* high-temperature clinoenstatite (MgSiO₃), N dopant on an O site (3-fold site), with 4.17% nitrogen: HSE06@PBE theoretical gap between filled and empty levels 3.131 eV, net spin moment of the cell 1 μB, largest spin moment on one atom 0.284 μB